DFT results

Formula, Space group, Method, Result
La₅Pt₂Bi, I4/mcm, DFT-r2SCAN, E above hull 23 meV/atom; E_coh per atom 5.16 eV atom⁻¹; electronic DOS g(EF) 0.86 per eV per atom; bare Sommerfeld coefficient 16.16 mJ/(mol K²); ρ_calc 8.80 g/cm3; DFT+SOC formation energy -0.981 eV atom⁻¹
VRhPt₁₄, P4/mmm, DFT-r2SCAN, E above hull 16 meV/atom; E_coh per atom 5.76 eV atom⁻¹; electronic DOS g(EF) 1.30 per eV per atom; bare Sommerfeld coefficient 49.0 mJ/(mol K²); ρ_calc 19.87 g/cm3; DFT+SOC formation energy -0.148 eV atom⁻¹
Hf₅Sb, C2/m, DFT-r2SCAN, E above hull 75 meV/atom; E_coh per atom 5.94 eV atom⁻¹; electronic DOS g(EF) 0.75 per eV per atom; bare Sommerfeld coefficient 10.56 mJ/(mol K²); ρ_calc 12.79 g/cm3; DFT+SOC formation energy -0.218 eV atom⁻¹
Ti₃Pd₅, Cmmm, DFT-r2SCAN, E above hull 52 meV/atom; E_coh per atom 4.90 eV atom⁻¹; electronic DOS g(EF) 0.74 per eV per atom; bare Sommerfeld coefficient 13.92 mJ/(mol K²); ρ_calc 9.26 g/cm3